ScUSe₄ (space group P2/m)
functional: r2SCAN+rVV10
electron mass within layers: 3.2 m_e
electron density of states mass: 6.2 m_e
effective density of conduction states at 300 K: 3.9e+20 per cm³
distance to the next conduction band of its spin: 0.09 eV
hole mass: 1.2 m_e
hole mass within layers: 0.93 m_e

NpHBr5 (space group C2/c)
functional: r2SCAN+rVV10
electron mass within layers: 6.5 m_e
electron density of states mass: 10 m_e
effective density of conduction states at 300 K: 8.3e+20 per cm³
distance to the next conduction band of its spin: 0.00 eV
distance to the conduction bottom of the other spin: 0.73 eV
hole mass: 3.2 m_e

C₅H₆AgN₃O₂ (space group Fdd2)
functional: r2SCAN+rVV10
electron mass within layers: 3.0 m_e
electron density of states mass: 5.3 m_e
effective density of conduction states at 300 K: 3e+20 per cm³
distance to the next conduction band: 0.00 eV
hole mass: 8.0 m_e
hole mass within layers: 5.6 m_e

C₁₄H₁₄CoN₈O₂ (space group P2₁/c)
functional: r2SCAN+rVV10
electron mass within layers: 4.9 m_e
electron density of states mass: 6.1 m_e
effective density of conduction states at 300 K: 3.7e+20 per cm³
distance to the next conduction band of its spin: 0.18 eV
hole mass: 2.9 m_e
hole mass within layers: 2.0 m_e

FeTa₂F₁₂ (space group P1̄)
functional: r2SCAN+U+rVV10
electron mass within layers: 14 m_e
electron density of states mass: 7.8 m_e
effective density of conduction states at 300 K: 5.4e+20 per cm³
distance to the next conduction band of its spin: 0.01 eV
distance to the conduction bottom of the other spin: 0.11 eV
hole mass: 44 m_e

NpHf2Se6 (space group C2/m)
functional: r2SCAN+rVV10
electron mass within layers: 2.3 m_e
electron density of states mass: 7.8 m_e
effective density of conduction states at 300 K: 5.5e+20 per cm³
distance to the next conduction band of its spin: 0.01 eV
hole mass: 1.2 m_e
hole mass within layers: 2.7 m_e

ZnPtCl₆ (space group C2)
functional: r2SCAN+rVV10
electron mass within layers: 4.2 m_e
electron density of states mass: 4.9 m_e
effective density of conduction states at 300 K: 2.7e+20 per cm³
distance to the next conduction band: 0.13 eV
hole mass: 2.0 m_e
hole mass within layers: 2.5 m_e

alpha-Bi₄(P₂Se₆)₃
functional: r2SCAN+rVV10
electron mass within layers: 0.57 m_e
electron density of states mass: 1.1 m_e
effective density of conduction states at 300 K: 2.8e+19 per cm³
distance to the next conduction band: 0.00 eV
hole mass: 2.0 m_e
hole mass within layers: 1.6 m_e

AgRuF7 (space group P21/c)
functional: r²SCAN
electron mass within layers: 1.8 m_e
electron density of states mass: 8.3 m_e
effective density of conduction states at 300 K: 6e+20 per cm³
distance to the next conduction band of its spin: 0.00 eV
hole mass: 2.4 m_e
hole mass within layers: 1.6 m_e

CaZn2Cl6 (space group C2/m)
functional: r2SCAN+rVV10
electron mass within layers: 0.49 m_e
electron density of states mass: 0.54 m_e
effective density of conduction states at 300 K: 9.9e+18 per cm³
distance to the next conduction band: 0.62 eV
hole mass: 2.7 m_e
hole mass within layers: 1.9 m_e

PdAsS (space group Pbcn)
functional: r2SCAN+rVV10
electron mass within layers: 1.4 m_e
electron density of states mass: 2.7 m_e
effective density of conduction states at 300 K: 1.1e+20 per cm³
distance to the next conduction band: 0.00 eV
hole mass: 1.5 m_e
hole mass within layers: 2.2 m_e

YPSe2S2 (space group P-1)
functional: r2SCAN+rVV10
electron mass within layers: 0.63 m_e
electron density of states mass: 1.7 m_e
effective density of conduction states at 300 K: 5.3e+19 per cm³
distance to the next conduction band: 0.63 eV
hole mass: 3.2 m_e
hole mass within layers: 3.1 m_e